Calculated properties

Crystal	Symmetry	Method	Result
Ag2ZrTe3	C2/m	r2SCAN+rVV10	density 6.87 g cm⁻³; E_hull (compound itself excluded from the hull) 7 meV atom⁻¹; atomisation energy per atom 3.87 eV atom⁻¹
Mn3ScO6	Ia-3	HSE06	calculated direct gap Eg^dir 3.14 eV